melt-quenched amorphous Si$_{0.5}$B$_{0.3}$P$_{0.2}$O$_{1.95}$ was studied in r2SCAN+rVV10 (remark: a learned potential made the glass; this method failed its lab check; its conductivities tend to be low), where its Allen-Feldman thermal conductivity (100 K) equals 0.394 W/(m K), its Allen-Feldman thermal conductivity (150 K) equals 0.540 W/(m K), its Allen-Feldman thermal conductivity (200 K) equals 0.646 W/(m K), its Allen-Feldman thermal conductivity (250 K) equals 0.725 W/(m K), its Allen-Feldman thermal conductivity (400 K) equals 0.874 W/(m K) and its Allen-Feldman thermal conductivity (500 K) equals 0.932 W/(m K).

trigonal Ba1 Mn2 O8 (P$\bar{3}$m1, trigonal) was studied in HSE06+D3(BJ), where its calculated smallest direct gap equals 2.996 eV and its hole mass (harmonic mean over directions) equals 2.947 m_e.

Within PET-OMat-S (machine-learned potential), hexagonal Ag1 Pb1 Sm1 (P6$_3$mc, hexagonal) (+1.5% shear strain between [1-100] and [0001]) is found to have an energy relative to the unstrained cell of 0.747 meV/atom and a shear stress of 0.604 GPa.

tetragonal Au1 La3 N3 (P4/mmm, tetragonal) was studied in HSE06, where its volume equals 18.3 Å³/atom.

HfZrO4 (P4/nbm) was studied in r2SCAN + spin-orbit coupling, where its valence spin splitting equals 0.00 meV, its valence spin splitting coefficient α equals 0.00 eV Å, its conduction spin splitting equals 0.00 meV and its conduction spin splitting coefficient α equals 0.00 eV Å.

AgBS2 (C2/m) was studied in HISS, where its density of states within about 0.2 eV of the Fermi level equals 0.216 states/eV per atom.

hexagonal Ba3 O9 Pt2 Zr1 (P6$_3$/mmc, hexagonal) was studied in r2SCAN, where its percent change of axes for 1 percent of volume (a) equals 0.36 and its percent change of axes for 1 percent of volume (c) equals 0.28.

Within r2SCAN with HSE06 band edges, an oxygen interstitial in monoclinic lithium rubidium molybdate (Cc, monoclinic) (in the growth that favours it most) is found to have a formation energy with Fermi level at valence band top (charge +1) of 0.99 eV, a formation energy with Fermi level at valence band top (charge 0) of 2.14 eV, a formation energy with Fermi level at valence band top (charge -1) of 5.93 eV and a formation energy with Fermi level at valence band top (charge -2) of 10.69 eV.

trigonal Mn1 S6 Ti2 (P$\bar{3}$m1, trigonal) was studied in r2SCAN+rVV10, where its nearest neighbours (Mn–S) equals 2.35 Å and its nearest neighbours (Ti–S) equals 2.42 Å.

Within r2SCAN + spin-orbit coupling, InO (I4/mmm) is found to have a undoped conductivity over relaxation time (600 K) of 0.00018 ×10¹⁸ per Ω m s and a undoped conductivity over relaxation time (900 K) of 0.010 ×10¹⁸ per Ω m s.

Within r2SCAN, PbSb2O6-type calcium metaantimonate (P$\bar{3}$1m, trigonal) is found to have a field gradient Vzz (Ca) of -0.78 ×10²¹ V/m², a field gradient's asymmetry (Ca) of 0.00, a quadrupole coupling size (Ca) of 0.768 MHz, a highest NQR line (Ca) of 0.165 MHz, a field gradient Vzz (Sb) of 4.90 ×10²¹ V/m² and a field gradient's asymmetry (Sb) of 0.00.

Within r2SCAN, Cu2MgRh4S8 (R-3m) is found to have a bulk modulus of 115 GPa.

orthorhombic Al2 Sr1 Te4 (Cccm, orthorhombic) was studied in HSE06, where its calculated least direct gap equals 2.33 eV, its calculated band gap with spin-orbit coupling equals 2.01 eV and its calculated least direct gap with spin-orbit coupling equals 2.25 eV.

Within PBEsol, trigonal In1 K1 Mo2 O8 (P$\bar{3}$m1, trigonal) is found to have a lowest optical phonon at the zone centre (negative if imaginary) of 38.79 cm⁻¹, a mean electronic relative permittivity of 3.102, a long-wavelength refractive index (mean over directions) of 1.761 and a birefringence (extraordinary less ordinary index) of -0.067.

Within r2SCAN, ilmenite-type magnesium metagermanate (R$\bar{3}$, rhombohedral) (at 300 K) is found to have a frequency below which heat is carried (50%) of 93 cm-1 and a frequency below which heat is carried (90%) of 277 cm-1.

the crystalline MoTi–HfSiO$_4$ interface, interfacial oxygen 2 nm⁻² was studied in r2SCAN with HSE06 band edges (remark: a learned potential made the glass; doubtful), where its hole barrier equals 4.444 eV.

orthorhombic Ir5 Ni1 (Pmmn, orthorhombic) was studied in r2SCAN (remark: the magnetic order is undecided), where its net moment equals 0.00 μB/atom.

Within r2SCAN, monoclinic ordered Ba$_{1.5}$Sr$_{0.5}$NF (Cm, monoclinic) is found to have a mean Bader basin volume (Ba) of 27.1 Å³, a mean Bader basin volume (Sr) of 18.6 Å³, a mean Bader basin volume (N) of 20.5 Å³ and a mean Bader basin volume (F) of 17.0 Å³.

Within r2SCAN, monoclinic Ga2 Ge5 La4 (P2/m, monoclinic) is found to have a mean Bader charge (La) of 1.43 e, a mean Bader charge (Ga) of -0.59 e and a mean Bader charge (Ge) of -0.90 e.

YMg2Pt9 (P4/mmm) was studied in r2SCAN, where its states at the Fermi level equals 0.80 per eV per atom.

Within r2SCAN+U, monoclinic In1 La2 Ni1 O6 (P2$_1$/c, monoclinic) is found to have a bulk modulus of 146 GPa.

Within HSE06, a hydrogen-for-oxygen substitution in melt-quenched amorphous O$_{0.5714}$Al$_{0.2857}$Mg$_{0.1429}$ (remark: this method missed its lab check; a learned potential made the glass) is found to have a standard deviation over sites of the vertical level above valence band (charge 0 to +1) of 0.26 eV and a standard deviation over sites of the vertical level above valence band (charge -1 to 0) of 0.54 eV.

Hole transport in monoclinic bismuth metaphosphate (P2$_1$/c, monoclinic) was studied in HSE06 + spin-orbit coupling, where its Seebeck coefficient at 300 K (doping 1e+18 per cm³) equals 583 μV/K, its Seebeck coefficient at 300 K (doping 1e+19 per cm³) equals 386 μV/K, its Seebeck coefficient at 300 K (doping 1e+20 per cm³) equals 196 μV/K and its Seebeck coefficient at 300 K (doping 1e+21 per cm³) equals 52 μV/K.

Ca3Au2Sn2 (C2/m) was studied in r2SCAN, where its elastic constant (C11) equals 85.5 GPa, its elastic constant (C12) equals 35.9 GPa, its elastic constant (C13) equals 35.4 GPa, its elastic constant (C22) equals 79.3 GPa, its elastic constant (C23) equals 35.5 GPa and its elastic constant (C33) equals 79.7 GPa.